rhombohedral FeO₂₄Sb₃V₆ (R3) by r2SCAN+U -> ⟨V_Bader⟩(Fe) 7.5 Å³, ⟨V_Bader⟩(V) 7.6 Å³, ⟨V_Bader⟩(Sb) 8.7 Å³, ⟨V_Bader⟩(O) 17.0 Å³